{"formula": "tetragonal Li3PbSn2", "sg": "P4/mmm", "xc": "r2SCAN", "volume of the unit cell [Å³]": 128.6, "number of formula units Z": 1, "volume per atom [Å³]": 21.44}